First-principles data

Crystal  Space group  System  Method  Remark  Sommerfeld constant [mJ/(mol K²)]
W3Nb2  No. 166  -  PBEsol+DMFT  -  5.885
RuKS3  No. 166  -  PBEsol+DMFT  -  4.825
L21 AlCo2Nb  -  -  PBEsol+DMFT  -  27.368
BaLaNi2Bi2  P-3m1  -  PBEsol+DMFT  doubtful: differences from other cells or methods may come from unequal k-meshes, smearings or other settings  11.892
YCuNiP2  I-4m2  -  PBEsol+DMFT  -  7.345
MnFe2  No. 12  -  PBEsol+DMFT  -  25.362
Co8Ir  No. 139  at 12 GPa  PBEsol+DMFT  -  72.486
RhVAs  No. 62  -  PBEsol+DMFT  -  19.083
Sc2Co3In  P63/mmc  -  PBEsol+DMFT  -  41.292
FeMn4Ta5  No. 123  -  PBEsol+DMFT  -  13.41
CaF2-type nickel disilicide (NiSi2)  -  -  PBEsol+DMFT  -  2.088
PdNi3Ba2P8  No. 115  -  PBEsol+DMFT  -  11.89